DFT results

crystal; space group; method; remark; result
orthorhombic La2Ni; Cmcm, No. 63; DFT-r2SCAN; -; "hyperbolic bandwidth 0.00 eV; ⟨ε2^inter⟩ (800–2500 nm) 48"
film of largely disordered TaZn on a-HfO2; -; r2SCAN with HSE06 band edges; "a learned potential made the glass; doubtful"; hole Schottky barrier 4.191 eV